Computed values

When conduction electrons in SrGeTeO6 [P312, No. 149] is calculated with r2SCAN+SOC, the thermopower at 900 K for a doping level of 1e+18 cm⁻³ is -547 μV/K, the thermopower at 900 K for a doping level of 1e+19 cm⁻³ is -350 μV/K and the thermopower at 900 K for a doping level of 1e+20 cm⁻³ is -167 μV/K.

We ran r2SCAN+SOC on electrons in CaAg2GeSe4 [I222] (remark: The undoped crystal's own electrons and holes change the coefficient by 10 μV/K or more up to 10¹⁸ per cm³ at 300 K, up to 10¹⁹ at 600 K and up to 10²⁰ at 900 K, and the second set's often at heavier doping and lower temperature too. Those values hang on the gap, and on giving electrons and holes the same relaxation time. r2SCAN usually makes a gap too narrow. HSE06 gives these bands a gap of 0.63 eV) and found that its thermopower at 900 K for a doping level of 1e+18 cm⁻³ is -11 μV/K, its thermopower at 900 K for a doping level of 1e+19 cm⁻³ is -95 μV/K, its thermopower at 900 K for a doping level of 1e+20 cm⁻³ is -190 μV/K and its thermopower at 900 K for a doping level of 1e+21 cm⁻³ is -95 μV/K.

When conduction electrons in Al3O7P [R3m, No. 160] is calculated with HSE06+SOC, the thermopower at 900 K for a doping level of 1e+18 cm⁻³ is -528 μV/K, the thermopower at 900 K for a doping level of 1e+19 cm⁻³ is -332 μV/K and the thermopower at 900 K for a doping level of 1e+20 cm⁻³ is -151 μV/K.

When electrons in TaGa3 [I4/mmm] is calculated with r2SCAN+SOC (remark: The undoped crystal's own electrons and holes change the coefficient by 10 μV/K or more up to 10²¹ per cm³ at 300 K, up to 10²¹ at 600 K and up to 10²¹ at 900 K, and the second set's often at heavier doping and lower temperature too. Those values hang on the overlap, and on giving electrons and holes the same relaxation time. HSE06 gives these bands no gap), the thermopower at 900 K for a doping level of 1e+18 cm⁻³ is -30 μV/K, the thermopower at 900 K for a doping level of 1e+19 cm⁻³ is -31 μV/K, the thermopower at 900 K for a doping level of 1e+20 cm⁻³ is -34 μV/K and the thermopower at 900 K for a doping level of 1e+21 cm⁻³ is -61 μV/K.

When mobile holes (h⁺) in ZnCaAsF [P4/nmm, No. 129] is calculated with r2SCAN+SOC, the thermopower at 900 K for a doping level of 1e+18 cm⁻³ is 730 μV/K, the thermopower at 900 K for a doping level of 1e+19 cm⁻³ is 533 μV/K, the thermopower at 900 K for a doping level of 1e+20 cm⁻³ is 335 μV/K and the thermopower at 900 K for a doping level of 1e+21 cm⁻³ is 140 μV/K.

We ran r2SCAN+SOC on conduction electrons in wolframite-type MoZnO4 and found that its thermopower at 900 K for a doping level of 1e+18 cm⁻³ is -695 μV/K, its thermopower at 900 K for a doping level of 1e+19 cm⁻³ is -497 μV/K, its thermopower at 900 K for a doping level of 1e+20 cm⁻³ is -302 μV/K and its thermopower at 900 K for a doping level of 1e+21 cm⁻³ is -134 μV/K.

When electrons in BeP2 [P41212] is calculated with r2SCAN+SOC, the thermopower at 900 K for a doping level of 1e+18 cm⁻³ is -669 μV/K, the thermopower at 900 K for a doping level of 1e+19 cm⁻³ is -471 μV/K, the thermopower at 900 K for a doping level of 1e+20 cm⁻³ is -275 μV/K and the thermopower at 900 K for a doping level of 1e+21 cm⁻³ is -104 μV/K.

When conduction electrons in brannerite-type V2ZnO6 is calculated with r2SCAN+SOC, the thermopower at 900 K for a doping level of 1e+18 cm⁻³ is -892 μV/K, the thermopower at 900 K for a doping level of 1e+19 cm⁻³ is -694 μV/K, the thermopower at 900 K for a doping level of 1e+20 cm⁻³ is -496 μV/K and the thermopower at 900 K for a doping level of 1e+21 cm⁻³ is -297 μV/K.

When mobile holes (h⁺) in stillwellite-type SrBAsO5 is calculated with r2SCAN+SOC, the thermopower at 900 K for a doping level of 1e+18 cm⁻³ is 746 μV/K, the thermopower at 900 K for a doping level of 1e+19 cm⁻³ is 547 μV/K, the thermopower at 900 K for a doping level of 1e+20 cm⁻³ is 348 μV/K and the thermopower at 900 K for a doping level of 1e+21 cm⁻³ is 139 μV/K.

We ran HSE06+SOC on mobile holes (h⁺) in TaCuAg2Te4 [P-42m, No. 111] and found that its thermopower at 900 K for a doping level of 1e+18 cm⁻³ is 630 μV/K, its thermopower at 900 K for a doping level of 1e+19 cm⁻³ is 433 μV/K, its thermopower at 900 K for a doping level of 1e+20 cm⁻³ is 247 μV/K and its thermopower at 900 K for a doping level of 1e+21 cm⁻³ is 98 μV/K.

We ran DFT-HSE06 on conduction electrons in PrRbS2 [R-3m, No. 166] and found that its thermopower at 900 K for a doping level of 1e+18 cm⁻³ is -677 μV/K, its thermopower at 900 K for a doping level of 1e+19 cm⁻³ is -479 μV/K, its thermopower at 900 K for a doping level of 1e+20 cm⁻³ is -284 μV/K and its thermopower at 900 K for a doping level of 1e+21 cm⁻³ is -115 μV/K.

We ran r2SCAN+SOC on conduction electrons in K3SiF7 [P4/mbm, No. 127] and found that its thermopower at 900 K for a doping level of 1e+18 cm⁻³ is -559 μV/K, its thermopower at 900 K for a doping level of 1e+19 cm⁻³ is -362 μV/K and its thermopower at 900 K for a doping level of 1e+20 cm⁻³ is -177 μV/K.

When holes in SrCaCr2O8 [I-4m2] is calculated with HSE06+SOC (remark: The holes are so heavy that they may hop rather than move in bands, which the calculation assumes), the thermopower at 900 K for a doping level of 1e+18 cm⁻³ is 888 μV/K, the thermopower at 900 K for a doping level of 1e+19 cm⁻³ is 690 μV/K, the thermopower at 900 K for a doping level of 1e+20 cm⁻³ is 492 μV/K and the thermopower at 900 K for a doping level of 1e+21 cm⁻³ is 294 μV/K.

When conduction electrons in BaH2SiP4O14 [P-1, No. 2] is calculated with r2SCAN+SOC, the thermopower at 900 K for a doping level of 1e+18 cm⁻³ is -559 μV/K, the thermopower at 900 K for a doping level of 1e+19 cm⁻³ is -362 μV/K, the thermopower at 900 K for a doping level of 1e+20 cm⁻³ is -175 μV/K and the thermopower at 900 K for a doping level of 1e+21 cm⁻³ is -36 μV/K.

We ran HSE06+SOC on mobile holes (h⁺) in ScPSe2S2 [P-1, No. 2] and found that its thermopower at 900 K for a doping level of 1e+18 cm⁻³ is 760 μV/K, its thermopower at 900 K for a doping level of 1e+19 cm⁻³ is 562 μV/K, its thermopower at 900 K for a doping level of 1e+20 cm⁻³ is 364 μV/K and its thermopower at 900 K for a doping level of 1e+21 cm⁻³ is 172 μV/K.

We ran HSE06+SOC on mobile holes (h⁺) in anti-bixbyite Zn3N2 and found that its thermopower at 900 K for a doping level of 1e+18 cm⁻³ is 570 μV/K, its thermopower at 900 K for a doping level of 1e+19 cm⁻³ is 566 μV/K, its thermopower at 900 K for a doping level of 1e+20 cm⁻³ is 371 μV/K and its thermopower at 900 K for a doping level of 1e+21 cm⁻³ is 179 μV/K.

We ran HSE06+SOC on holes in BaIn2Se2S2 [Cccm] and found that its thermopower at 900 K for a doping level of 1e+18 cm⁻³ is 693 μV/K, its thermopower at 900 K for a doping level of 1e+19 cm⁻³ is 495 μV/K, its thermopower at 900 K for a doping level of 1e+20 cm⁻³ is 302 μV/K and its thermopower at 900 K for a doping level of 1e+21 cm⁻³ is 133 μV/K.

When electrons in Cu2HgIn2S5 [Cm] is calculated with HSE06+SOC, the thermopower at 900 K for a doping level of 1e+18 cm⁻³ is -361 μV/K, the thermopower at 900 K for a doping level of 1e+19 cm⁻³ is -200 μV/K and the thermopower at 900 K for a doping level of 1e+20 cm⁻³ is -74 μV/K.

We ran HSE06+SOC on holes in SrS [Pm-3m] and found that its thermopower at 900 K for a doping level of 1e+18 cm⁻³ is 687 μV/K, its thermopower at 900 K for a doping level of 1e+19 cm⁻³ is 489 μV/K, its thermopower at 900 K for a doping level of 1e+20 cm⁻³ is 295 μV/K and its thermopower at 900 K for a doping level of 1e+21 cm⁻³ is 136 μV/K.

We ran r2SCAN+SOC on holes in SrCaZnN2 [I4mm] (remark: The undoped crystal's own electrons and holes change the coefficient by 10 μV/K or more up to 10¹⁸ per cm³ at 900 K, and the second set's often at heavier doping and lower temperature too. Those values hang on the gap, and on giving electrons and holes the same relaxation time. r2SCAN usually makes a gap too narrow. HSE06 gives these bands a gap of 1.68 eV) and found that its thermopower at 900 K for a doping level of 1e+18 cm⁻³ is 580 μV/K, its thermopower at 900 K for a doping level of 1e+19 cm⁻³ is 543 μV/K, its thermopower at 900 K for a doping level of 1e+20 cm⁻³ is 347 μV/K and its thermopower at 900 K for a doping level of 1e+21 cm⁻³ is 156 μV/K.

When mobile holes (h⁺) in Yb4As2O [I4/mmm, No. 139] is calculated with r2SCAN+SOC (remark: The undoped crystal's own electrons and holes change the coefficient by 10 μV/K or more up to 10²¹ per cm³ at 300 K, up to 10²¹ at 600 K and up to 10²¹ at 900 K, and the second set's often at heavier doping and lower temperature too. Those values, of which some even have their sign reversed, hang on the overlap, and on giving electrons and holes the same relaxation time. r2SCAN can close a real gap; The holes are so heavy that they may hop rather than move in bands, which the calculation assumes), the thermopower at 900 K for a doping level of 1e+18 cm⁻³ is -103 μV/K, the thermopower at 900 K for a doping level of 1e+19 cm⁻³ is -103 μV/K, the thermopower at 900 K for a doping level of 1e+20 cm⁻³ is -104 μV/K and the thermopower at 900 K for a doping level of 1e+21 cm⁻³ is -113 μV/K.

When conduction electrons in Sn2Mg3Ba [C2/m, No. 12] is calculated with HSE06+SOC, the thermopower at 900 K for a doping level of 1e+18 cm⁻³ is 20 μV/K, the thermopower at 900 K for a doping level of 1e+19 cm⁻³ is 19 μV/K, the thermopower at 900 K for a doping level of 1e+20 cm⁻³ is 17 μV/K and the thermopower at 900 K for a doping level of 1e+21 cm⁻³ is -11 μV/K.

When conduction electrons in In2ScYO6 [R3, No. 146] is calculated with r2SCAN+SOC, the thermopower at 900 K for a doping level of 1e+18 cm⁻³ is -520 μV/K, the thermopower at 900 K for a doping level of 1e+19 cm⁻³ is -324 μV/K and the thermopower at 900 K for a doping level of 1e+20 cm⁻³ is -145 μV/K.

We ran r2SCAN+SOC on holes in Na2PtO3 [Fddd] and found that its thermopower at 900 K for a doping level of 1e+18 cm⁻³ is 825 μV/K, its thermopower at 900 K for a doping level of 1e+19 cm⁻³ is 626 μV/K, its thermopower at 900 K for a doping level of 1e+20 cm⁻³ is 428 μV/K and its thermopower at 900 K for a doping level of 1e+21 cm⁻³ is 230 μV/K.